Simulation summary

In₃NiSi₂Y₃ (space group P31m), neutral Ni_{In} center, relative to the pure elements, supercell of 27 atoms by PBEsol => defect formation enthalpy ΔH_f -0.1 eV
Y2TiCo2 (space group Immm) by r²SCAN => V_zz(Co) 1.73 ×10²¹ V/m², EFG asymmetry parameter η at the Co site 0.35, magnitude of the Co quadrupole coupling constant 17.6 MHz, highest Co NQR frequency 3.73 MHz
Ag₂Cs₃I (space group P4/mmm), [100] axis strained uniaxially by -3% by PBEsol+D3 => computed band gap 0.2 eV
matlockite-type CaClH, negative charge carriers (e⁻) by r²SCAN + spin-orbit coupling => peak relaxation-time-normalized power factor at 300 K 3.6 ×10¹⁰ W/(m K² s), peak relaxation-time-normalized power factor at 600 K 10 ×10¹⁰ W/(m K² s), peak relaxation-time-normalized power factor at 900 K 18 ×10¹⁰ W/(m K² s)